DFT results

orthorhombic In3Mg2Sr3 (Cmcm) / r2SCAN / energy above hull: 31 meV/atom / cohesive energy: 2.43 eV/atom / states at Fermi level: 0.69 per eV per atom / unenhanced Sommerfeld coefficient: 12.96 mJ/(mol K²) / density: 4.23 g/cm³